When InP(001) with a NbSi2 overlayer is calculated with r²SCAN with HSE06 band edges (remark: this method failed a lab check: a barrier's change between two contacts on one III–V crystal; this method failed a lab check: a barrier's change between two nitrides or other such compounds on Si or Ge), the ΦBn is 0.36 eV and the ΦBp is 0.98 eV.

We ran r²SCAN+rVV10 with HSE06 band edges on a film of fcc Au(111) on orthorhombic In4Te3(010) (remark: this method failed a lab check: a barrier's change between two metals on one substrate) and found that its ΦBn is 0.20 eV and its ΦBp is 0.27 eV.

We ran r²SCAN+rVV10 with HSE06 band edges on the LiGaO2(010)–Au(111) interface and found that its ΦBn is 2.28 eV.

When a film of cubic TiRu(110) on cubic AlP(110) is calculated with r²SCAN+rVV10 with HSE06 band edges (remark: this method failed a lab check: a barrier's change between two metals on one substrate), the ΦBn is 0.562 eV and the ΦBp is 1.70 eV.

When a film of a-Ca2Ta2O7 on 4H-SiC is calculated with r²SCAN with hybrid band edges (remark: a learned potential made the glass; this method failed a lab check: barrier for electrons), the CBM of the insulator relative to the semiconductor is 0.264 eV.

When a film of cubic CoAl(110) on hexagonal CdS(11-20) is calculated with r²SCAN+rVV10 with HSE06 band edges (remark: this method failed a lab check: a barrier's change between two metals on one substrate), the ΦBn is -0.123 eV and the ΦBp is 2.31 eV.

We ran r²SCAN+rVV10 with HSE06 band edges on a film of tetragonal Nb3Si2(100) on orthorhombic InI(010) (remark: this method failed a lab check: a barrier's change between two metals on one substrate) and found that its ΦBn is 0.02 eV and its ΦBp is 1.40 eV.

We ran r²SCAN+rVV10 with HSE06 band edges on a film of hexagonal AlB2(10-12) on tetragonal AgGaS2(101) (remark: this method failed a lab check: a barrier's change between two metals on one substrate) and found that its ΦBn is 0.975 eV and its ΦBp is 1.30 eV.

When a film of a-Zr0.8Si0.2O2 on GaN is calculated with r²SCAN with hybrid band edges (remark: a learned potential made the glass; this method failed a lab check: barrier for electrons), the CBM of the insulator relative to the semiconductor is 1.772 eV.

We ran r²SCAN+rVV10 with HSE06 band edges on the LaScO3(100)–Cu(111) interface and found that its ΦBn is 2.48 eV.

When Pm-3m BaMoO3(110) on Pnma LaScO3(100) is calculated with r²SCAN+rVV10 with HSE06 band edges (remark: this method failed a lab check: a barrier's change between two metals on one substrate), the ΦBn is 2.16 eV and the ΦBp is 3.68 eV.

When a film of orthorhombic ZrGe2(001) on cubic NaCl(100), lattice match 2 is calculated with r²SCAN+rVV10 with HSE06 band edges (remark: this method failed a lab check: a barrier's change between two metals on one substrate), the ΦBn is 2.12 eV and the ΦBp is 4.57 eV.

We ran r²SCAN with HSE06 band edges on Si(001) with a PdSi overlayer, with segregated F (remark: this method failed its lab check) and found that its ΦBn is 0.63 eV and its ΦBp is 0.49 eV.

We ran r²SCAN with HSE06 band edges on 3C-SiC(001) with a NbN overlayer (remark: this method failed its lab check) and found that its ΦBn is -0.13 eV and its ΦBp is 2.35 eV.

We ran r²SCAN with HSE06 band edges on β-Ga2O3(010) with an YGe overlayer (remark: this method failed its lab check) and found that its ΦBn is 0.62 eV and its ΦBp is 3.57 eV.

We ran r²SCAN+rVV10 with HSE06 band edges on a film of L12 VRh3(110) on tetragonal BAsO4(100) (remark: this method failed a lab check: a barrier's change between two metals on one substrate) and found that its ΦBn is 1.59 eV and its ΦBp is 5.16 eV.

When ML WSSe (Se side down) on a PtTe2 electrode is calculated with r²SCAN+rVV10 with HSE06 band edges (remark: this method failed a lab check: a barrier's change between two contacts, against spectra), the ΦBn is 1.05 eV and the ΦBp is 0.883 eV.

When amorphous Ga0.9Zr0.1O1.55 on GaN is calculated with r²SCAN with hybrid band edges (remark: a learned potential made the glass; this method failed a lab check: barrier for electrons), the CBM of the insulator relative to the semiconductor is 0.414 eV.

When a film of tetragonal Mo3B2(100) on trigonal Mg3Nb6O11(01-12) is calculated with r²SCAN+rVV10 with HSE06 band edges (remark: this method failed a lab check: a barrier's change between two metals on one substrate), the ΦBn is 0.67 eV and the ΦBp is 0.51 eV.

When a film of cubic YZn(111) on orthorhombic SrCaSi(100) is calculated with r²SCAN+rVV10 with HSE06 band edges (remark: this method failed a lab check: a barrier's change between two metals on one substrate), the ΦBn is 0.03 eV and the ΦBp is 0.81 eV.

When Si(001) with a TaS2 overlayer is calculated with r²SCAN with HSE06 band edges (remark: this method failed its lab check), the ΦBn is 0.55 eV and the ΦBp is 0.57 eV.

When a film of orthorhombic Cr3C2(001) on tetragonal Ba4Sb2O(101) is calculated with r²SCAN+rVV10 with HSE06 band edges (remark: this method failed a lab check: a barrier's change between two metals on one substrate), the ΦBn is 0.05 eV and the ΦBp is 0.91 eV.

We ran r²SCAN with HSE06 band edges on ScIr on AlN(000-1) (remark: this method failed its lab check) and found that its ΦBn is 2.67 eV and its ΦBp is 2.94 eV.

We ran r²SCAN with HSE06 band edges on ScIr on InAlAs2(001) (remark: this method failed its lab check) and found that its ΦBn is 0.50 eV and its ΦBp is 0.86 eV.

We ran r²SCAN+rVV10 with HSE06 band edges on ML MoS2 on a W(110) electrode (remark: the sheet didn't stay whole; this method failed a lab check: a barrier's change between two contacts, against spectra) and found that its ΦBn is 0.843 eV and its ΦBp is 1.235 eV.

We ran r²SCAN+rVV10 with HSE06 band edges on a film of fcc Al(100) on rock-salt NaH(100) (remark: this method failed a lab check: a barrier's change between two metals on one substrate) and found that its ΦBn is 2.68 eV and its ΦBp is 2.22 eV.

When Be on 4H-SiC(000-1) is calculated with r²SCAN with HSE06 band edges (remark: this method failed its lab check), the ΦBn is 2.58 eV and the ΦBp is 0.56 eV.

We ran r²SCAN+rVV10 with HSE06 band edges on ML GaSe on a Hf(0001) electrode (remark: the sheet didn't stay whole; this method failed a lab check: a barrier's change between two contacts, against spectra) and found that its ΦBn is 1.51 eV and its ΦBp is 1.48 eV.

We ran r²SCAN with HSE06 band edges on NbB on 6H-SiC(000-1) (remark: this method failed its lab check) and found that its ΦBn is 1.34 eV and its ΦBp is 1.57 eV.

We ran r²SCAN+rVV10 with HSE06 band edges on Cmcm FeAl6(111) on P-3m1 MgI2(0001) (remark: this method failed a lab check: a barrier's change between two metals on one substrate) and found that its ΦBn is 1.39 eV and its ΦBp is 2.75 eV.

When a film of orthorhombic Nb2B3(010) on hexagonal CdS(10-10) is calculated with r²SCAN+rVV10 with HSE06 band edges (remark: this method failed a lab check: a barrier's change between two metals on one substrate), the ΦBn is 0.0612 eV and the ΦBp is 2.13 eV.

We ran r²SCAN with HSE06 band edges on 4H-SiC(0001) with a Ti3Ga overlayer (remark: this method failed its lab check) and found that its ΦBn is 1.06 eV and its ΦBp is 2.08 eV.